Calculated properties

tetragonal ordered CaSnAs0.5P0.5 (P4mm, no. 99); PET-OMAD-S (machine-learned potential); cell volume V (6 atoms) 154.0 Å³